Task: estimate the the study of adsorption in HSE06 (starting from r²SCAN+rVV10's structures) result for Cd6ZnSb2Te4(10-6) (space group C2/c, No. 15).
Answer: oxygen adsorption energy calculated with the HSE06 hybrid functional 1.36 eV, sulfur adsorption energy calculated with the HSE06 hybrid functional -0.16 eV and HSE06 adsorption energy difference ΔE_O* − ΔE_S* 1.52 eV